First-principles data

Task: estimate the HSE06 hybrid DFT result for MgBaB2O5 (C2) ((100) biaxial strain, ε = -0.5%).
Answer: volume per atom 13.2 Å3/atom